| formula | space group | functional | remark | result |
|---|---|---|---|---|
| La3SbO3 | C2/m | HSE06 | - | net moment 0.0 μB per atom |
| VS3 | P21/m | r²SCAN+rVV10 | without scattering by spins | lattice thermal conductivity along a at 300 K by the Boltzmann equation in r2SCAN 9.26 W/(m K); lattice thermal conductivity along b at 300 K by the Boltzmann equation in r2SCAN 13.22 W/(m K); lattice thermal conductivity along c at 300 K by the Boltzmann equation in r2SCAN 1.36 W/(m K); mean lattice thermal conductivity with one isotope of each element at 300 K by the Boltzmann equation in r2SCAN 7.95 W/(m K); lattice thermal conductivity in r2SCAN with dispersion forces at 300 K in the best direction 13.2 W/(m K) |